Calculated properties

crystal & symmetry & system & theory & remark & result & measured \\
\hline
a-Si$_{0.67}$La$_{0.27}$Ba$_{0.06}$O$_{x}$ & - & - & r2SCAN & a learned potential made the glass & low-frequency dielectric constant 9.838 & - \\
B$_{2}$AsP & P$\bar{4}$m2 & O atom occupying an As lattice site (OAs) & r2SCAN with HSE06 band edges & - & no. of unpaired electrons for defect charge +1 0.00; no. of unpaired electrons for defect charge 0 1; no. of unpaired electrons for defect charge -1 0.00 & - \\
ScHfIn2 & Cmmm & - & r2SCAN & - & plasma energy 4.10 eV; v$_{F}$,rms 5.30 ×10⁵ m/s; λ × ρ$_{0}$ 16.3 ×10⁻¹⁶ Ω m²; minimum unscreened plasma frequency 3.41 eV; ω$_{p}$,max 4.72 eV; resistivity–mean free path product along the best axis 12.4 ×10⁻¹⁶ Ω m² & - \\
Li3UO4 & I4/mmm & +1% uniaxial strain along [100] & PET-OMat-S (machine-learned potential) & - & E$_{strain}$ 0.582 meV atom⁻¹; uniaxial stress σ (positive in tension) 1.737 GPa & - \\
BaIn$_{2}$Ga$_{2}$ & I4/mmm & - & r2SCAN & - & Im ε$_{inter}$ at ħω = 0.5 eV 51; Im ε$_{inter}$ at ħω = 0.75 eV 29; Im ε$_{inter}$ at ħω = 1 eV 28; Im ε$_{inter}$ at ħω = 1.25 eV 30; Im ε$_{inter}$ at ħω = 1.5 eV 27; Im ε$_{inter}$ at ħω = 2 eV 27 & - \\
CdBr$_{2}$(0001) [4H polytype]/SmSI(0001) stack & - & - & r2SCAN+rVV10 & - & work of separation per unit area 0.160 J m-2; closest atomic contact across the interface 3.74 Å; interfacial dipole 0.00819 eV & - \\
IrO$_{2}$(110)/TiO$_{2}$(100) (P4$_{2}$/mnm) stack, coincidence cell 3 & - & - & r2SCAN+rVV10 & - & closest atomic contact across the interface 1.90 Å; interfacial dipole -0.144 eV & - \\
Ag(100)/BaCeO$_{3}$(010) stack & - & - & r2SCAN+rVV10 & this method failed a lab check: work of separation & work of separation per unit area 0.806 J m-2 & - \\
Hf2AgN & P63/mmc & - & PBEsol & - & mean atomic volume 15.7 Å^3/atom & - \\
Sr4MgIn2 & R-3m & - & r2SCAN & - & density of states at the Fermi energy 0.81 per eV per atom & - \\
Ni$_{12}$Pt$_{3}$Al & P4/mmm & - & r2SCAN & - & plasma energy 4.67 eV; v$_{F}$,rms 2.97 ×10⁵ m/s; λ × ρ$_{0}$ 9.59 ×10⁻¹⁶ Ω m²; minimum unscreened plasma frequency 4.10 eV; ω$_{p}$,max 4.92 eV; resistivity–mean free path product along the best axis 8.24 ×10⁻¹⁶ Ω m² & - \\
Gd2NiO4 & I4/mmm & - & r2SCAN+U & - & electron effective mass 0.67 m₀ & - \\
HfCrSi & Pnma & - & r2SCAN & - & density of states at the Fermi energy 0.53 per eV per atom & - \\
ErB2C2 & P4/mbm & - & r2SCAN & - & pressure coefficient dω/dp of the highest optical phonon 5.4 cm-1/GPa; Grüneisen parameter of the highest-frequency mode 0.67; minimum mode Grüneisen parameter γ$_{min}$ (ω ≥ 50 cm-1) -0.12; bulk modulus B 169 GPa & - \\
NbWSiC$_{3}$ & P3m1 & -1.6% biaxial strain in the (10-10) plane & LDA & - & mean atomic volume 11.9 Å^3/atom & - \\
RuCrSb$_{2}$ & Pmc2$_{1}$ & spins up-up-down-down & OFR2 & - & density of states within about 0.4 eV of the Fermi energy 0.621 states/eV per atom; largest atomic spin magnetic moment 2.918 μ_B & - \\
Y$_{2}$Te$_{5}$O$_{13}$ & P$\bar{1}$ & - & r2SCAN, averaged at 300 K, over all directions & - & average effective mass of holes 2.80 m₀ & - \\
SnTe (stannous telluride) & R$\bar{3}$m & - & r2SCAN+rVV10 & without LO-TO splitting & maximum zone-center phonon frequency (no LO-TO splitting) 170 cm-1 & - \\
HfAuIn & Cmcm & (001) surface, 8.4 Å film & optB86b-vdW & - & calculated E$_{gap}$ 0.00 eV & - \\
Hf$_{2}$Ta$_{3}$Ir & P6$_{3}$/mmc & - & r2SCAN & - & electric field gradient (EFG) V$_{zz}$ at hafnium nuclei -12.6 ×10²¹ V/m²; Hf-site field-gradient asymmetry parameter 0.00; Hf quadrupolar coupling magnitude 1026 MHz; frequency of the uppermost Hf NQR line 220 MHz; electric field gradient (EFG) V$_{zz}$ at tantalum nuclei 8.66 ×10²¹ V/m² & - \\
YScRu & P-62m & - & r2SCAN & - & formation energy from the elements -0.40 eV/atom & - \\
brookite titanium(IV) oxide & Pbca & vanadium atom occupying a Ti lattice site & r2SCAN with HSE06 band edges & - & zero-phonon line energy E$_{ZPL}$ for capture of a hole by the defect with charge 0 2.41 eV; relaxation energy for hole capture in charge state 0 0.73 eV; mean phonon energy of the q → q + 1 hole-capture transition with q = 0 79 meV; Huang–Rhys factor S (lower bound, hole capture, q = 0) 9.2; emission maximum assuming radiative hole capture by a center of charge 0 1.68 eV & - \\
BeS (beryllium monosulfide) & R3m & Be self-interstitial (Be$_{i}$), in the growth that favours it most & r2SCAN with HSE06 band edges & further charges may be stable & formation energy ΔE$_{f}$ with the Fermi level at the center of the bandgap 2.31 eV & - \\
K$_{2}$H$_{2}$P$_{2}$O$_{6}$·H$_{2}$O & P2$_{1}$/c & - & HSE06 & - & calculated smallest direct band-gap energy E$_{g}$,dir 6.68 eV; calculated E$_{g}$ (with SOC) 6.68 eV & - \\
WCoNi$_{2}$ & Cmcm & - & r2SCAN+SOC & - & m$_{L}$(W) with spins along the a direction -0.011 μ_B; m$_{L}$(Co) with spins along the a direction 0.037 μ_B; m$_{L}$(Ni) with spins along the a direction 0.006 μ_B; μ$_{orb}$ of W (spins ∥ b) -0.005 μ_B; μ$_{orb}$ of Co (spins ∥ b) 0.075 μ_B; μ$_{orb}$ of Ni (spins ∥ b) 0.010 μ_B & - \\
La2Hf2O5Se2 & I4/mmm & +1.5% biaxial strain in the (001) plane & HSE06 & - & calculated E$_{gap}$ 2.97 eV & - \\
TlCd(NO2)3 & R3 & interstitial H, in equilibrium with the phases into which the crystal would decompose & r2SCAN with HSE06 band edges & - & formation energy at the VBM for charge state +1 0.11 eV; formation energy at the VBM for charge state 0 2.07 eV; formation energy at the VBM for charge state -1 4.48 eV & - \\
FePt (iron platinum) & Pmma & - & r2SCAN & - & net magnetization 0.00 μB/atom & FePt (L1_0, P4/mmm): saturation moment per atom 1.7 μB (approximate value, magnetometry) \\
PbP$_{2}$N$_{4}$ & Ama2 & - & HSE06 & - & calculated E$_{gap}$ 4.19 eV & - \\
Ba$_{2}$ZnSi$_{2}$O$_{7}$ & C2/c & Li atom occupying a Zn lattice site (LiZn) & r2SCAN with HSE06 band edges & further charges may be stable & no. of unpaired electrons for defect charge 0 1; no. of unpaired electrons for defect charge -1 0.00 & - \\
KHC$_{3}$O$_{2}$ & P2$_{1}$/c & - & r2SCAN & - & K/G 2.35; longitudinal speed of sound 4.23 km s⁻¹; transverse wave speed c$_{T}$ 2.20 km s⁻¹; average sound velocity 2.47 km s⁻¹; Θ$_{D}$ 314 K; κ$_{min}$ 0.88 W/m·K & - \\
Ba$_{2}$InGe$_{3}$ & Cm & - & r2SCAN & metallic, and in good metals electrons carry most of the heat & K/G 1.51; longitudinal speed of sound 3.80 km s⁻¹; transverse wave speed c$_{T}$ 2.26 km s⁻¹; average sound velocity 2.50 km s⁻¹; Θ$_{D}$ 240 K; κ$_{min}$ 0.48 W/m·K & - \\